Calculated properties

r²SCAN run on Sc3GaN4 in C2/c finished: unit-cell volume = 349.6 Å³, number of formula units Z = 4, volume per atom = 10.92 Å³
r²SCAN run on LaPt5 in P6/mmm finished: unit-cell volume = 112.0 Å³, number of formula units Z = 1